Computed values

Compound  Space group  Theory  Result
C16H14CaO8  C2/c  r2SCAN+rVV10  field gradient Vzz (Ca) 0.80 ×10²¹ V/m²; field gradient's asymmetry (Ca) 0.59; quadrupole coupling size (Ca) 0.791 MHz; highest NQR line (Ca) 0.163 MHz
LiEu4B3N6  Im-3m  r2SCAN  states at the Fermi level per eV per atom of its element (Eu 5d) 0.023; states at the Fermi level per eV per atom of its element (Eu 4f) 0.30; states at the Fermi level per eV per atom of its element (B 2p) 0.004; states at the Fermi level per eV per atom of its element (N 2p) 0.012
Ba2CaZn3F12  R-3m  r2SCAN  electron mass (in the ab plane) 0.52 m_e; electron mass (along c) 0.54 m_e
Pt2CuAl4  I4/mmm  PET-OMat-S (machine-learned potential)  volume 15 Å³/atom